Calculated properties

With a fit to the RPA's screening (on r2SCAN's bands), we obtain for ilmenite-type ZnTiO3 (R-3) an inverse range of the screening of 1.47 Å⁻¹.
With a fit to the RPA's screening (on r2SCAN's bands), we obtain for InGeSiP (Pmm2) an inverse range of the screening of 1.20 Å⁻¹.
Calculations on Lu3SbO7 (Cmcm) with a fit to the RPA's screening (on r2SCAN's bands) yield an inverse range of the screening of 1.47 Å⁻¹.
With a fit to the RPA's screening (on r2SCAN's bands), we obtain for zinc aluminum selenide (#12) an inverse range of the screening of 1.25 Å⁻¹.
With a fit to the RPA's screening (on r2SCAN's bands), we obtain for BiGeTaO$_6$ (#149) an inverse range of the screening of 1.38 Å⁻¹.